Q: What does r2SCAN meta-GGA give for Fe7Ni2 in P-3m1, No. 164?
A: The states at the Fermi level per eV per atom of its element (Fe 3d) is 0.44 and the states at the Fermi level per eV per atom of its element (Ni 3d) is 0.60.

Task: estimate the r2SCAN+U result for FeGa2TeO8 in Cmmm, No. 65.
Answer: states at the Fermi level per eV per atom of its element (Fe 3d) 0.25, states at the Fermi level per eV per atom of its element (Ga 4s) 0.002, states at the Fermi level per eV per atom of its element (Ga 4p) 0.008, states at the Fermi level per eV per atom of its element (Te 5s) 0.001, states at the Fermi level per eV per atom of its element (Te 5p) 0.005 and states at the Fermi level per eV per atom of its element (O 2p) 0.24

Task: estimate the r2SCAN meta-GGA result for MnPd6Au2 in P-1, No. 2.
Answer: states at the Fermi level per eV per atom of its element (Mn 3d) 0.067, states at the Fermi level per eV per atom of its element (Pd 4d) 0.74 and states at the Fermi level per eV per atom of its element (Au 5d) 0.19

Q: What does r2SCAN meta-GGA give for CaLaNi2In4 in Amm2, No. 38?
A: The states at the Fermi level per eV per atom of its element (Ca 3d) is 0.32, the states at the Fermi level per eV per atom of its element (La 5d) is 0.91, the states at the Fermi level per eV per atom of its element (La 4f) is 0.067, the states at the Fermi level per eV per atom of its element (Ni 3d) is 0.34, the states at the Fermi level per eV per atom of its element (In 5s) is 0.056 and the states at the Fermi level per eV per atom of its element (In 5p) is 0.40.

Task: estimate the r2SCAN meta-GGA result for Sc5As2S in Pnma.
Answer: states at the Fermi level per eV per atom of its element (Sc 3d) 0.87, states at the Fermi level per eV per atom of its element (As 4s) 0.006, states at the Fermi level per eV per atom of its element (As 4p) 0.055 and states at the Fermi level per eV per atom of its element (S 3p) 0.046

Q: What does r2SCAN meta-GGA give for Ta4CSe5 in C2/m, No. 12?
A: The states at the Fermi level per eV per atom of its element (Ta 5d) is 0.37, the states at the Fermi level per eV per atom of its element (C 2p) is 0.028 and the states at the Fermi level per eV per atom of its element (Se 4p) is 0.089.

Q: What does r2SCAN meta-GGA give for ScRu2RhC in P4/mmm, No. 123?
A: The states at the Fermi level per eV per atom of its element (Sc 3d) is 0.050, the states at the Fermi level per eV per atom of its element (Ru 4d) is 0.66, the states at the Fermi level per eV per atom of its element (Rh 4d) is 0.34 and the states at the Fermi level per eV per atom of its element (C 2p) is 0.024.

Q: What does r2SCAN meta-GGA give for Pd8Ge2Se in C2/m, No. 12?
A: The states at the Fermi level per eV per atom of its element (Pd 4d) is 0.25, the states at the Fermi level per eV per atom of its element (Ge 4s) is 0.062, the states at the Fermi level per eV per atom of its element (Ge 4p) is 0.30 and the states at the Fermi level per eV per atom of its element (Se 4p) is 0.41.